Crystal, Space group, System, Functional, Remark, Result
KHgAs, P6₃/mmc, -, r2SCAN + SOC, "The undoped crystal's own electrons and holes change the coefficient by 10 μV/K or more up to 10²⁰ per cm³ at 300 K, up to 10²⁰ at 600 K and up to 10²⁰ at 900 K, and the second set's often at heavier doping and lower temperature too. Those values, of which some even have their sign reversed, hang on the gap, and on giving electrons and holes the same relaxation time. r2SCAN usually makes a gap too narrow", intrinsic thermopower at 300 K -76 uV/K; intrinsic thermopower at 600 K -79 uV/K; intrinsic thermopower at 900 K -75 uV/K
Rb₂LaBiS₄, P2/m, under 1 GPa pressure, HSE06, -, computed bandgap energy 2.7 eV
RbSn₄S₈, C2/m, -, r2SCAN+rVV10, -, luminous transmittance T_lum for a 10 nm thin film 92 %; spectral extent of optical hyperbolicity 0.77 eV; absorptive part ε_2 of the interband dielectric function averaged from 800 to 2500 nm 0.01
AgP₃O₈, C2/m, -, HSE06, -, computed minimum direct energy gap 4.95 eV; computed band gap with SOC 4.85 eV
Li₂MnSiO₄, Pmn2₁, -, r2SCAN+U, -, vibrational free energy at 50 K 83 meV per atom; vibrational free energy at 100 K 82 meV per atom; vibrational free energy at 200 K 76 meV per atom; vibrational free energy at 298 K 64 meV per atom; vibrational free energy at 600 K -6 meV per atom; vibrational free energy at 1000 K -152 meV per atom
Ni5ZrO4(BO3)2, Pmc21, -, r2SCAN+U shifted to the HSE06 gap, -, n_∞ 1.99; high-frequency relative permittivity 3.94; index of refraction at 589 nm 2.03; Δn(λ → ∞) 0.023; birefringence at 589 nm 0.027; Abbe value 29
LaB5O9, P21/c, at 300 K, r2SCAN, -, wavenumber below which vibrational modes carry 50% of the heat current 62 cm^-1; wavenumber below which vibrational modes carry 90% of the heat current 281 cm^-1
Ca₂NiRhO₆, C2/m, -, r2SCAN+U, -, Ni 3d electron count per atom (filled states) 8.1; barycentre of the filled part of the Ni 3d band referenced to the valence band edge E_v -2.84 eV; Rh 4d electron count per atom (filled states) 6.5; barycentre of the filled part of the Rh 4d band referenced to the valence band edge E_v -4.88 eV; O 2p electron count per atom (filled states) 5.0; barycentre of the filled part of the O 2p band referenced to the valence band edge E_v -2.54 eV